orthorhombic Ba2ZrSeS3 (Immm) by r2SCAN+rVV10 -> n-type DOS effective mass 0.89 m0, conduction band effective density of states Nc at 300 K 2.1e+19 cm^-3, energy separation to the next conduction band 0.89 eV, valence-band hole effective mass 0.97 m0, valence band DOS mass 2.1 m0, effective density of states in the valence band at 300 K 7.4e+19 cm^-3
AgGeTeO6 (C2/c), at 300 K by r²SCAN -> frequency ω at which the normalized cumulative κL of 100 nm grains reaches 50% 82 cm-1, frequency ω at which the normalized cumulative κL of 100 nm grains reaches 90% 246 cm-1
monoclinic CmCrPo2O (C2/m) by r²SCAN -> M_tot 0.00 μB per formula unit
monoclinic NiAu2Ga2 (P21/m) by r²SCAN -> stiffness coefficient c11 146 GPa, stiffness coefficient c12 127 GPa, stiffness coefficient c13 95.2 GPa, stiffness coefficient c22 163 GPa, stiffness coefficient c23 104 GPa, stiffness coefficient c33 189 GPa
hexagonal Mo7Al6B28 (P6/m) by r²SCAN -> ρ_calc 5.27 g/cc, E_hull (compound itself excluded from the hull) 67 meV atom⁻¹, energy of cohesion 5.91 eV per atom, Fermi-level density of states 0.25 per eV per atom
hexagonal SrIr3Ga2 (P6/mmm) by r2SCAN+SOC (remark: doubtful) -> DOS within ~0.2 eV of EF 0.581 states/eV per atom
orthorhombic Ca2Pd5Bi3 (Cmc21) by r²SCAN -> calcium 3d density of states at the Fermi energy per eV per calcium atom 0.19, palladium 4d density of states at the Fermi energy per eV per palladium atom 0.24, bismuth 6s density of states at the Fermi energy per eV per bismuth atom 0.036, bismuth 6p density of states at the Fermi energy per eV per bismuth atom 0.52
tetragonal Al3B2As5 (I-4m2) by DD-r2SCANH -> calculated bandgap energy 1.37 eV
monoclinic Y5Se2S5 (C2/m) by r²SCAN -> visible light transmittance of a 10 nm film 87 %, width of the hyperbolic region 0.57 eV, mean interband ε″ (800–2500 nm) 3.4
Mg4Pt2Ag5Pd (Cm) by SCAN+rVV10 (remark: doubtful: it includes the strain energy of another functional's geometry) -> ΔE_mix vs. Cmmm Mg2PtPd3 and Cmmm Mg2PtAg3 -6.173 meV atom⁻¹
CrPd4 (I4/m) by r²SCAN -> incompressibility 171 GPa
orthorhombic Cs2Te3 (Cmc21), Sb incorporated on the Te sublattice (Sb_Te), Wyckoff site 4a, x = 0, y = 0.28, z = 0.65 by DD-RSH-CAM -> charge-state transition level (+/0) referenced to the VBM 0.31 eV, donor ionization energy (+/0) 1.11 eV, acceptor ionization energy (0/−) 1.33 eV, charge-state transition level (0/−) under the CBM 0.09 eV
TiTe2/single-layer BiOI contact by r2SCAN+rVV10 with HSE06 band edges (remark: this method failed a lab check: a barrier's change between two contacts, against spectra) -> p-type barrier height 1.84 eV
triclinic C10H10Br2N2O3 (P-1) by r2SCAN+rVV10 -> E_hull 294 meV atom⁻¹, energy of cohesion 4.75 eV per atom, ρ_calc 2.10 g/cc
rock-salt SnSb, (100) facet by r²SCAN -> vacuum work function 4.33 eV
orthorhombic Nb4V2Si5 (Ibam) by r²SCAN -> absorption cross section per particle volume (C_abs/V) for a small sphere immersed in water, 400 to 700 nm 12 μm²/μm³, absorption cross section per particle volume (C_abs/V) for a small sphere immersed in water, 700 to 1350 nm 5.3 μm²/μm³
tetragonal VPd2Zn (P4/mmm) by DFT-LDA -> lowest zone-center optical phonon frequency (negative if imaginary) 109.7 cm-1
monoclinic Ac5O4(TeO3)2I3 (C2/m) by r²SCAN -> Te 5p orbital occupancy per atom 2.0, band center ε_5p − E_VBM of occupied Te states -4.75 eV, I 5p orbital occupancy per atom 5.4, band center ε_5p − E_VBM of occupied I states -1.07 eV, O 2p orbital occupancy per atom 4.8, band center ε_2p − E_VBM of occupied O states -2.41 eV
hexagonal ScNi2Sn (P63/mmc) by r²SCAN -> modulus of the nickel nuclear quadrupole coupling e²Qq/h 6.71 MHz, highest-frequency Ni NQR line 3.36 MHz, electric field gradient Vzz at Sn -11.6 ×10²¹ V/m², tin electric field gradient (EFG) asymmetry parameter 0.00
monoclinic Bi3In5S12 (C2/m) by r²SCAN -> electronic dielectric constant 8.85, ionic contribution to the dielectric constant 34.3, refractive index 2.98, birefringence magnitude 0.200, reflectance R (hν < Eg) 0.247, optical polarizability 81.3 Å³ per formula unit
CoNiAg (I4mm) by r²SCAN -> lowest zone-center optical phonon frequency (negative if imaginary) 112.3 cm-1
CuTiF6 (C2/c) by r2SCAN+U -> E_hull 9 meV atom⁻¹, ρ_calc 3.86 g/cc
tetragonal AgInSnS4 (P4122) by r²SCAN -> net spin moment 0.00 μB per atom
Ti2AlN MAX phase, isolated In solute atom by r²SCAN (remark: it replaces Al; with a chemical potential of -0.78 eV for the replaced atom) -> solution enthalpy referenced to the pure solute element -0.37 eV
tetragonal ScPt6Cu (P4/mmm) by r²SCAN -> distance between the nearest platinum and copper atoms 2.74 Å, Pt–Pt nearest-neighbor distance 2.74 Å, distance between the nearest scandium and platinum atoms 2.77 Å
cubic Hg3ZnS4 (P-43m) by HSE06 + SOC -> ni at 600 K 1.1e+15 cm^-3, ni at 900 K 6e+16 cm^-3
monoclinic In3HfF7 (Cm), p-type carriers by r2SCAN + SOC -> Seebeck coefficient S at T = 300 K and doping concentration 1e+18 cm⁻³ 652 μV K⁻¹, Seebeck coefficient S at T = 300 K and doping concentration 1e+19 cm⁻³ 454 μV K⁻¹, Seebeck coefficient S at T = 300 K and doping concentration 1e+20 cm⁻³ 257 μV K⁻¹, Seebeck coefficient S at T = 300 K and doping concentration 1e+21 cm⁻³ 75 μV K⁻¹
triclinic C10H13NO2S (P-1) by r2SCAN+rVV10 -> B/G 2.01, vl 3.50 km/s, transverse speed of sound 1.92 km/s, average sound speed v_avg 2.14 km/s, Debye temperature 303 K, amorphous limit of the lattice thermal conductivity 0.92 W/(m·K)
RaRhF6 (R-3m) by r²SCAN -> m(Rh) 0.58 Bohr magnetons
Mo(110)–fluorite-structured ThO2(111) interface by r2SCAN+rVV10 with HSE06 band edges -> n-type barrier height 1.95 eV
zinc-blende GaSb (F-43m), at 4.5 GPa by B3PW91 -> calculated bandgap energy 1.50 eV [experiment: GaSb (sphalerite, F-43m) at ambient pressure: band gap = 0.68 eV (298 K)]
monoclinic Y3Si3O10F (P21/c) by r²SCAN -> E_hull 0.0 meV atom⁻¹, energy of cohesion 6.83 eV per atom, ρ_calc 4.18 g/cc